Computed values

- Co4H [Pm-3m, No. 221]: DFT (r2SCAN) D_calc 8.75 g/cm3, atomisation energy per atom 4.17 eV per atom, N(EF) 0.61 per eV per atom
- Sr4ON2 [P2/m, No. 10]: DFT (r2SCAN) D_calc 4.00 g/cm3, ΔE vs. competing phases 9 meV atom⁻¹, atomisation energy per atom 4.13 eV per atom, N(EF) 0.09 per eV per atom
- HgNi15TiSi7O32 [Cm, No. 8]: r2SCAN+U D_calc 5.60 g/cm3, ΔE vs. competing phases 43 meV atom⁻¹
- RuIr2O7 [C2221]: r2SCAN+rVV10 D_calc 9.51 g/cm3, atomisation energy per atom 5.11 eV per atom, N(EF) 0.473 per eV per atom
- Bi-Al-Ti-Ge-O glass (cation ratio Bi:Al:Ti:Ge = 61:15:13:11): r2SCAN+rVV10 (remark: a learned potential made the glass) material density 7.158 g/cm3, E-modulus 62.891 GPa, cation coordination number (mean) 5.126, bond length averaged over all bonds 2.149 Å, formation energy E_f -1.951 eV per atom
- amorphous W49Zn29Al22: DFT (r2SCAN) (remark: a learned potential made the glass; some cells are partly ordered) material density 12.4 g/cm3
- amorphous Ta51Si26Ti23 oxide: r2SCAN+rVV10 (remark: a learned potential made the glass) material density 5.531 g/cm3, E-modulus 84.659 GPa, cation coordination number (mean) 5.064, bond length averaged over all bonds 1.865 Å, formation energy E_f -3.051 eV per atom
- K3WO5 [C2/c, No. 15]: r2SCAN+U D_calc 3.84 g/cm3, ΔE vs. competing phases 107 meV atom⁻¹
- NbV4Ga3 [P4/mmm, No. 123]: DFT (r2SCAN) D_calc 7.06 g/cm3, ΔE vs. competing phases 54 meV atom⁻¹, atomisation energy per atom 4.47 eV per atom, N(EF) 0.66 per eV per atom
- Pr2Co3Ge5 [Ibam, No. 72]: DFT (r2SCAN) D_calc 7.97 g/cm3
- amorphous Si oxynitride with 5% N: r2SCAN+rVV10 (remark: a learned potential made the glass; the cells have voids) material density 2.29 g/cm3
- La2CoSb3 [P-1, No. 2]: r2SCAN+rVV10 D_calc 6.87 g/cm3, ΔE vs. competing phases 70 meV atom⁻¹, atomisation energy per atom 4.62 eV per atom, N(EF) 0.37 per eV per atom
- SrO2 [C2/c, No. 15]: r2SCAN+rVV10 D_calc 4.54 g/cm3, ΔE vs. competing phases 9 meV atom⁻¹, atomisation energy per atom 4.70 eV per atom; vs lab value: SrO2 (I4/mmm): density = 4.78 g/cm³
- Sn2Ge3C5Si2 [P1, No. 1]: DFT (r2SCAN) D_calc 5.421 g/cm3, average nearest-neighbor distance 1.909 Å, unit cell dimension a 5.915 Å, b-axis length 5.961 Å, cell parameter along the c axis 6.040 Å, mean nearest-neighbour (NN) distance of germanium for a coordination number of 4 2.147 Å
- Ba2BiHfO6 [I4/m]: DFT (r2SCAN) D_calc 8.07 g/cm3
- BaAu2 [P6/mmm, No. 191]: DFT (r2SCAN) D_calc 10.36 g/cm3, ΔE vs. competing phases -63 meV atom⁻¹, atomisation energy per atom 3.78 eV per atom, N(EF) 0.29 per eV per atom
- CuV2S4 [Fd-3m, No. 227]: r2SCAN+rVV10 D_calc 4.12 g/cm3, ΔE vs. competing phases 13 meV atom⁻¹, atomisation energy per atom 4.77 eV per atom, N(EF) 0.52 per eV per atom; vs lab value: density = 4.12 g/cm³ (spinel, X-ray density)
- LiTlS2 [P-3m1, No. 164]: r2SCAN+rVV10 D_calc 5.79 g/cm3, ΔE vs. competing phases 84 meV atom⁻¹, atomisation energy per atom 3.18 eV per atom
- BaIn [Cmcm, No. 63]: r2SCAN+rVV10 D_calc 5.91 g/cm3, ΔE vs. competing phases -35 meV atom⁻¹, atomisation energy per atom 3.03 eV per atom, N(EF) 0.27 per eV per atom
- NiPdO2 [Pmmm, No. 47]: r2SCAN+U D_calc 7.36 g/cm3, ΔE vs. competing phases 180 meV atom⁻¹, N(EF) 0.23 per eV per atom
- La2Ge2VN5 [Cmc21], no spin: DFT (r2SCAN) D_calc 5.29 g/cm3, atomisation energy per atom 5.35 eV per atom, N(EF) 0.055 per eV per atom
- Tb6Ni2Ga [Immm, No. 71]: DFT (r2SCAN) D_calc 8.57 g/cm3, ΔE vs. competing phases 6 meV atom⁻¹, N(EF) 0.83 per eV per atom
- Co3Cu [R-3m, No. 166]: DFT (r2SCAN) D_calc 9.10 g/cm3, atomisation energy per atom 4.48 eV per atom, N(EF) 0.61 per eV per atom
- Ca3IrO5 [P-1, No. 2]: r2SCAN+rVV10 D_calc 5.60 g/cm3, ΔE vs. competing phases 68 meV atom⁻¹, atomisation energy per atom 5.64 eV per atom